When rhombohedral CuGeAsS (space group #160) (600 K) is calculated with r2SCAN, the lattice thermal conductivity (a) is 6.6 W/(m K), the lattice thermal conductivity (b) is 6.6 W/(m K) and the lattice thermal conductivity (c) is 5.6 W/(m K).
When hexagonal strontium indium arsenide SrIn$_{2}$As$_{2}$ (space group #194) (300 K) is calculated with r2SCAN+rVV10, the lattice thermal conductivity within one 100 nm grain (a) is 3.8 W/(m K), the lattice thermal conductivity within one 100 nm grain (b) is 3.8 W/(m K) and the lattice thermal conductivity within one 100 nm grain (c) is 2.5 W/(m K).
We ran r2SCAN on tetragonal Cu$_{4}$Au$_{4}$Ga intermetallic (space group #139) and found that its states at the Fermi level per eV per atom of its element (Cu 3d) is 0.11, its states at the Fermi level per eV per atom of its element (Au 5d) is 0.089, its states at the Fermi level per eV per atom of its element (Ga 4s) is 0.15 and its states at the Fermi level per eV per atom of its element (Ga 4p) is 0.43.
When tetragonal TiTaGe$_{2}$Sb$_{2}$ (space group #99) is calculated with r2SCAN, the resistivity times mean free path along worst axis is 84.6 ×10⁻¹⁶ Ω m².
We ran r2SCAN on hexagonal tungsten molybdenum manganese phosphide WMoMn$_{2}$P$_{4}$ (space group #187) and found that its unscreened plasma energy of free electrons is 2.98 eV, its least unscreened plasma energy over polarisations is 2.79 eV, its lowest plasmon is 21.95 eV, its sunlight absorbed by an opaque piece is 48 %, its daylight through a 10 nm film is 22 % and its width of hyperbolic range is 0.00 eV.
When monoclinic Ba$_{2}$Ag(PO$_{4}$)$_{2}$ (space group #12) is calculated with r2SCAN, the mean field temperature is 161 K, the Curie Weiss temperature is -165 K, the magnon bandwidth is 84 meV and the fastest magnon speed is 67 km/s.
We ran r2SCAN on orthorhombic SrCa$_{2}$Rh intermetallic (space group #62) and found that its volume is 31.6 Å³/atom.
When RbPdRhF6 (space group Imma) is calculated with r2SCAN, the electron mass (along b) is 0.86 m_e.